Simulation summary

According to r²SCAN + SOC, orthorhombic SrGeS2 (space group Pmc21) has a SOC-corrected r2SCAN band gap of 1.07 eV.
At the r²SCAN + SOC level, trigonal HgInSeCl (space group P3m1) shows a SOC-corrected r2SCAN band gap of 1.13 eV.
According to r²SCAN + SOC, rhombohedral FrICl2 (space group R-3m) has a SOC-corrected r2SCAN band gap of 2.40 eV.
According to r²SCAN + SOC, monoclinic BiPaSe4 (space group P2/m) has a SOC-corrected r2SCAN band gap of 1.25 eV.
According to r²SCAN + SOC, rhombohedral Cs2Rb2ZnP2 (space group R-3m) has a SOC-corrected r2SCAN band gap of 1.13 eV.
At the r²SCAN + SOC level, monoclinic RaAgBr3 (space group C2/m) shows a SOC-corrected r2SCAN band gap of 3.12 eV.
According to r²SCAN + SOC, cubic Cs4SrHg3F12 (space group Im-3m) has a SOC-corrected r2SCAN band gap of 2.11 eV.
At the r²SCAN + SOC level, orthorhombic acetic acid (C2H4O2) shows a SOC-corrected r2SCAN band gap of 5.72 eV.
Experimentally, Sb2S3 (orthorhombic, Pnma) has a band gap of 1.7 eV (300 K). According to r²SCAN + SOC, triclinic diantimony trisulfide (Sb2S3) (space group P-1) has a SOC-corrected r2SCAN band gap of 1.94 eV.
According to r²SCAN + SOC, rhombohedral ordered GeTe0.875Se0.125 (space group R3m) has a SOC-corrected r2SCAN band gap of 0.36 eV.
At the r²SCAN + SOC level, orthorhombic Li8As2Se (space group Immm) shows a SOC-corrected r2SCAN band gap of 1.66 eV.
At the r²SCAN + SOC level, triclinic PaHCl6 (space group P-1) shows a SOC-corrected r2SCAN band gap of 2.60 eV.
According to r²SCAN + SOC, monoclinic C5H5N3O (space group P21/c) has a SOC-corrected r2SCAN band gap of 3.03 eV.
At the r²SCAN + SOC level, orthorhombic NH4TiOF3 (space group Pma2) shows a SOC-corrected r2SCAN band gap of 3.40 eV.
At the r²SCAN + SOC level, orthorhombic Ba5P2OSe (space group Cmc21) shows a SOC-corrected r2SCAN band gap of 0.89 eV.
At the r²SCAN + SOC level, monoclinic Ag2CdSnS4 (space group Pc) shows a SOC-corrected r2SCAN band gap of 0.91 eV.
According to r²SCAN + SOC, orthorhombic Ca3P4 (space group Fdd2) has a SOC-corrected r2SCAN band gap of 1.09 eV.
At the r²SCAN + SOC level, rhombohedral Ba2PtSnO6 (space group R-3m) shows a SOC-corrected r2SCAN band gap of 1.49 eV.
At the r²SCAN + SOC level, K4ZnW3O12 (space group P-1) shows a SOC-corrected r2SCAN band gap of 4.98 eV.
According to r²SCAN + SOC, monoclinic In2Se5 (space group Cc) has a SOC-corrected r2SCAN band gap of 1.43 eV.
According to r²SCAN + SOC, triclinic C32H26N2O2S4 (space group P-1) has a SOC-corrected r2SCAN band gap of 0.85 eV.
According to r²SCAN + SOC, tetragonal Cs4USe5 (space group I4) has a SOC-corrected r2SCAN band gap of 0.65 eV.
According to r²SCAN + SOC, orthorhombic C6H3OP (space group Pnma) has a SOC-corrected r2SCAN band gap of 3.84 eV.
At the r²SCAN + SOC level, tetragonal Li2MgZrO4 (space group I-4m2) shows a SOC-corrected r2SCAN band gap of 3.68 eV.
According to r²SCAN + SOC, triclinic C12H15N5O3 (space group P-1) has a SOC-corrected r2SCAN band gap of 3.21 eV.
According to r²SCAN + SOC, orthorhombic Cu2P8Se3I2 (space group Pbcm) has a SOC-corrected r2SCAN band gap of 1.38 eV.
At the r²SCAN + SOC level, orthorhombic Rb2TiSeS2 (space group Cmcm) shows a SOC-corrected r2SCAN band gap of 1.38 eV.
According to r²SCAN + SOC, CaMgSe2 (space group R3m) has a SOC-corrected r2SCAN band gap of 2.56 eV.
According to r²SCAN + SOC, PtP2O6 (space group Pmna) has a SOC-corrected r2SCAN band gap of 2.68 eV.
At the r²SCAN + SOC level, Cu3POSe3 (space group Cm) shows a SOC-corrected r2SCAN band gap of 0.50 eV.
At the r²SCAN + SOC level, tetragonal Mg2SnGeP4 (space group I-4) shows a SOC-corrected r2SCAN band gap of 1.86 eV.
According to r²SCAN + SOC, tetragonal Ca4As2S (space group I-42d) has a SOC-corrected r2SCAN band gap of 1.95 eV.